Computed values

Crystal	Space group	Theory	Average volume per atom [A^3/atom]
NiPaIrO6	P42nm	r2SCAN+U	12.2